Computed values

MgCd2O3 in Cc (at 300 K) was studied in DFT-r2SCAN, where its upper cut-off frequency enclosing 50% of the integrated spectral thermal conductivity κ(ω) for 100 nm grains equals 55 1/cm and its upper cut-off frequency enclosing 90% of the integrated spectral thermal conductivity κ(ω) for 100 nm grains equals 139 1/cm.
Within DFT-r2SCAN, CdSr3O4 in Cmmm, #65 is found to have an energy above hull (E_hull) of 30 meV per atom, an atomisation energy per atom of 4.75 eV/atom and a mass per unit volume of 5.69 g/cc.
A V_{Sr} center in SrBa5O6 in C2/m, #12 was studied in r2SCAN with HSE06 band edges (remark: further charges may be stable), where its unpaired-electron count n_unp at a net charge of -1 equals 1 and its unpaired-electron count n_unp at a net charge of -2 equals 0.00.
Within DFT-r2SCAN, Rh3La2Ge in R-3m, #166 is found to have a L* (CIELAB colour) of 78, a redness (a*) of 1, a CIELAB yellow-blue coordinate b* of 3 and a C*ab of 3.
Within r2SCAN+rVV10, Sr2PdO3(001) with a trigonal La2O3(0001) overlayer is found to have a work of separation of 1.20 J m-2, a minimum atom–atom distance between film and substrate of 2.45 Å and an interfacial dipole of 1.73 eV.
Within DFT-r2SCAN, SnGaY4O in Cmcm, #63 is found to have a mean Bader effective charge QB of Y of 1.55 e, a mean Bader effective charge QB of Ga of -2.34 e, a mean Bader effective charge QB of Sn of -2.33 e and a mean Bader effective charge QB of O of -1.54 e.
Na2Nb4O19Se4 in P-1, #2 was studied in DFT-r2SCAN, where its Pugh ratio (K/G) equals 1.66, its vl equals 5.16 km s⁻¹, its shear-wave speed cs equals 2.98 km s⁻¹, its average speed of sound equals 3.31 km s⁻¹, its θ_Debye equals 405 K and its κ_min equals 1.0 W m⁻¹ K⁻¹.
Within DFT-PBEsol, a neutral Pd_{Si} center in Pd8Si2S in P-1, #2 (supercell size: 33 atoms) (remark: doubtful: it relaxed to a cell whose proportions differ from the given one's by over 8%) is found to have a DOS within ~0.4 eV of EF of 0.512 states/eV per atom.
Within DFT-r2SCAN, Zr5HfC6 in C2/m, #12 (+1.5% (100) biaxial strain) is found to have a maximum distance from C to its first-shell neighbors of 2.382 Å and an εzz (z normal to the (100) plane) of -0.781 %.
Ac4CaSe7 in Cm, #8 was studied in r2SCAN+rVV10, where its mean Bader effective charge QB of Ca equals 1.51 e, its mean Bader effective charge QB of Ac equals 2.01 e and its mean Bader effective charge QB of Se equals -1.36 e.
Within DFT-HSE06, Sc4BBi2 in I4/mmm, #139 is found to have a calculated VBM–CBM gap of 0.0 eV.
Within r2SCAN+rVV10, the (10-11) surface plane of Mg2SrP2O8 in P-3, #147 (slab thickness = 7.8 Å) is found to have a VBM depth below vacuum of 6.6 eV.